Calculated properties

| Compound | Symmetry | Method | Absorption threshold for vertical transitions at α = 1 μm⁻¹ [eV] | Computed E_onset − Eg [eV] | Absorption threshold for vertical transitions at α = 10 μm⁻¹ [eV] | α_direct at λ = 589 nm [per μm] | Theoretical maximum power conversion efficiency of a 0.5 μm thick solar cell from direct absorption [%] |
|---|---|---|---|---|---|---|---|
| CsAu(SO4)2 | P21/c | r2SCAN shifted to the HSE06 gap | 3.51 | 0.09 | 3.79 | 0.00 | 1.3 |
| BaPaUO₆ | P3̄1c | r2SCAN shifted to the HSE06 gap | 3.84 | 0.25 | 6.07 | 0.00 | 0.3 |
| Co3(PO4)2·H2O | P21/c | r2SCAN+U shifted to the HSE06 gap | 4.72 | 0.17 | 6.16 | 0.00 | 0.0 |
| Ca₁₁Si₄O₁₈S | I4/mmm | r2SCAN shifted to the HSE06 gap | 5.14 | 0.11 | 6.13 | 0.00 | 0.0 |
| Mn2VI6 | C2/m | r2SCAN+U+rVV10 shifted to the HSE06 gap | 3.55 | 0.50 | 4.40 | 0.00 | 0.9 |
| LiCuAl₂S₄ | I4̄ | r2SCAN shifted to the HSE06 gap | 3.93 | 0.30 | 4.41 | 0.00 | 0.2 |
| K₂Np₃O₈(TeO₃)₂ | P1̄ | r2SCAN shifted to the HSE06 gap | 3.70 | 0.36 | 4.56 | 0.00 | 0.7 |
| Cs₂U₃PuO₁₂ | R3̄m | r2SCAN shifted to the HSE06 gap | 3.25 | 0.04 | 4.76 | 0.00 | 1.6 |
| C₁₄H₁₉IN₂ | P1̄ | r2SCAN+rVV10 shifted to the HSE06 gap | 4.65 | 0.03 | 4.71 | 0.00 | 0.0 |
| Sr2CoSbO6 | I4/mmm | r2SCAN+U shifted to the HSE06 gap | 3.09 | 0.31 | 3.46 | 0.00 | 3.7 |
| Lu₂GeO₅ | P2₁/c | r2SCAN shifted to the HSE06 gap | 5.54 | 0.07 | 6.61 | 0.00 | 0.0 |
| Cs₄Bi₂O₅ | Cm | r2SCAN+rVV10 shifted to the HSE06 gap | 3.95 | 0.02 | 4.11 | 0.00 | 0.0 |